DFT results

Q: What does r2SCAN + SOC give for 3R-MoSe2 (remark: The undoped crystal's own electrons and holes change the coefficient by 10 μV/K or more up to 10¹⁸ per cm³ at 900 K, and the second set's often at heavier doping and lower temperature too. Those values hang on the gap, and on giving electrons and holes the same relaxation time. r2SCAN usually makes a gap too narrow. HSE06 gives these bands a gap of 1.37 eV)?
A: The undoped Seebeck coefficient (600 K) is -162 μV/K and the undoped Seebeck coefficient (900 K) is -84 μV/K.

Q: What does HSE06 + SOC give for AgScGe in P-62m?
A: The undoped Seebeck coefficient (300 K) is -22 μV/K, the undoped Seebeck coefficient (600 K) is -9 μV/K and the undoped Seebeck coefficient (900 K) is 7 μV/K.

Q: What does r2SCAN + SOC give for Sn2MgO3 in Pnma?
A: The undoped Seebeck coefficient (a, 600 K) is -124 μV/K, the undoped Seebeck coefficient (a, 900 K) is -78 μV/K, the undoped Seebeck coefficient (b, 600 K) is -790 μV/K and the undoped Seebeck coefficient (b, 900 K) is -527 μV/K.

Q: What does r2SCAN + SOC give for Cu4In3AlSe8 in P1 (remark: The undoped crystal's own electrons and holes change the coefficient by 10 μV/K or more up to 10¹⁹ per cm³ at 600 K and up to 10²⁰ at 900 K, and the second set's often at heavier doping and lower temperature too. Those values, of which some even have their sign reversed, hang on the gap, and on giving electrons and holes the same relaxation time. r2SCAN usually makes a gap too narrow. HSE06 gives these bands a gap of 1.01 eV)?
A: The undoped Seebeck coefficient (third, 300 K) is -423 μV/K, the undoped Seebeck coefficient (third, 600 K) is -196 μV/K and the undoped Seebeck coefficient (third, 900 K) is -136 μV/K.